When orthorhombic Pb2OIF (space group Cmme, orthorhombic) is calculated with HSE, the theoretical band gap is 3.09 eV.
When tetragonal Cd2ZnSeTe2 (space group I-4m2, tetragonal) is calculated with GGA-PBEsol, the density is 5.742 g/cm³, the mean distance to the nearest neighbour is 2.647 Å, the lattice constant a is 4.393 Å, the lattice constant c is 18.71 Å and the mean distance from the Zn site to its 4 nearest neighbours is 2.641 Å.
When MoGeSi (space group I4mm) is calculated with GGA-PBEsol, the lowest optical phonon at the zone centre (negative if imaginary) is 201.1 cm⁻¹, the resistivity from phonons at 300 K (in the basal plane) is 20.05 μΩ cm, the resistivity from phonons at 300 K (along c) is 14.28 μΩ cm, the electron-phonon coupling constant λ is 0.089 and the electrons' mean free path at 300 K is 31.30 nm.
When Sr2PI (space group R-3m) is calculated with LDA, the theoretical band gap is 1.31 eV.